[DFT-HSE06] Cu₂ZnSiS₂Se₂ (space group Fmm2), at 12 GPa: distance from Zn to its farthest first-shell neighbor = 2.370 Å, relative volume change = -11.59 %